DFT results

Calculations on SrBiO2I [Cmcm] with HSE06 hybrid DFT yield a computed smallest valence-to-conduction band separation at the same k-point of 4.29 eV and a density of 6.48 g/cc.